According to r²SCAN, Li2PbBeO4 (space group I-4, No. 82) has an avg. Bader vol. (Li) of 3.0 Å3, an avg. Bader vol. (Pb) of 17.2 Å3, an avg. Bader vol. (Be) of 1.4 Å3 and an avg. Bader vol. (O) of 15.2 Å3.

At the HSE06+D3(BJ) level, HfNbSe2Te2 (space group Cm) shows a volume per atom of 23.7 Å^3/atom.

At the r²SCAN level, WIr3Ga2 (space group P4/mmm, No. 123) shows a K0 of 274 GPa.

At the r2SCAN with HSE06 band edges level, a Fe(Mg) center in MgSiAsP (space group Cc, No. 9) shows an E_ZPL (electron capture, initial charge +1) of 1.46 eV, a reorganisation energy λ for electron capture by a centre of charge +1 of 0.12 eV, a peak emission energy Eem for electron capture at charge +1 (if radiative) of 1.34 eV and a luminescence band width at 300 K for capture of an electron by the defect with charge +1 of 0.19 eV.

At the r²SCAN level, ordered Y2Sn0.5Ge0.5N (space group P-6m2, No. 187) (remark: metallic, and in good metals electrons carry most of the heat) shows a Pugh ratio (K/G) of 1.67, a longitudinal wave speed cL of 5.61 km/s, a sound velocity vT (shear mode) of 3.24 km/s, a Debye-averaged speed of sound of 3.59 km/s, a Debye temp. of 394 K and a κ_min of 0.91 W/m·K.

At the LDA level, Li2HgSiS2Se2 (space group Fmm2) shows a theoretical Eg (direct) of 1.563 eV.

According to PET-OMAD-S (machine-learned potential), Nb2Mg (space group I4/mmm) (remark: without LO-TO splitting) has a maximum zone-center phonon frequency (no LO-TO splitting) of 280 cm⁻¹.

At the r2SCANh level, SiC2 (space group P43212) shows a heat of formation of 0.78 eV per atom.

At the r²SCAN level, Ga2Se2S (space group Cc) shows a me* of 0.22 m0.

According to r2SCAN50, C18H14O2Se2 (space group P-1, No. 2) has a theoretical band-gap energy of 3.69 eV.

At the r²SCAN level, Ni3Cu (space group P-6m2, No. 187) shows a modulus of rigidity of 79.5 GPa, an E of 210 GPa, a Poisson's coefficient ν of 0.32, a crystal density of 9.24 g/cc, a bulk modulus of 197 GPa and a universal anisotropy index A^U of 0.41.

According to r²SCAN, Ag15InSn4 (space group P4/mmm, No. 123) has an interband imaginary permittivity ε″ at 3 eV of 8.4 and an interband imaginary permittivity ε″ at 5 eV of 4.3.

According to r2SCAN+U, βI-lithium cobalt silicate (T = 300 K) has a median mean free path of heat carriers of 79 nm, a median speed of heat-carrying phonons of 3.5 km/s and a median heat-carrier lifetime of 20 ps.

According to r2SCAN+rVV10, Y8Sb3Te4S (space group R-3m, No. 166) has an absorption cross section per unit volume of a small sphere in water from 400 to 700 nm of 14 μm²/μm³ and an absorption cross section per unit volume of a small sphere in water from 700 to 1350 nm of 16 μm²/μm³.

At the r2SCAN+rVV10 level, CdI2-type iridium ditelluride shows an interband imaginary permittivity ε″ at 0.5 eV of 30, an interband imaginary permittivity ε″ at 0.75 eV of 25, an interband imaginary permittivity ε″ at 1 eV of 27, an interband imaginary permittivity ε″ at 1.25 eV of 19, an interband imaginary permittivity ε″ at 1.5 eV of 11 and an interband imaginary permittivity ε″ at 2 eV of 12.

According to r2SCAN+rVV10, P63/mmc TiSe(10-10) on Cmcm Hf3AlN(021) has a work of separation W_sep of 2.47 J m-2, a shortest nearest-neighbor distance across the interface of 2.59 angstrom and a V_CPD of -0.335 eV.